First-principles data

Task: estimate the r2SCAN+rVV10 result for antimony triselenide (P2₁/c, no. 14).
Answer: monolayer electron affinity 3.69 eV, overall nucleus-to-nucleus thickness of the 2D sheet 2.99 Å, d_interlayer (bulk) 5.12 Å and shortest interlayer contact distance d_min 3.43 Å

Q: What does r2SCAN+rVV10 give for bismuth diselenide (C2/m, no. 12)?
A: The monolayer electron affinity is 4.16 eV, the overall nucleus-to-nucleus thickness of the 2D sheet is 3.35 Å, the d_interlayer (bulk) is 5.58 Å and the shortest interlayer contact distance d_min is 3.19 Å.